Computed values

| crystal | symmetry | theory | cohesive energy density from auxiliary-field quantum Monte Carlo [eV/Å³] |
|---|---|---|---|
| Be2AlO2N | Cmc21 | derived from r²SCAN and from AFQMC on cohesion (with the RPA's size correction) | 0.749 |